First-principles data

DFT-r2SCAN run on Cs2LaReN4 [Pmn2_1] finished: magnetization M = 0.00 μ_B/atom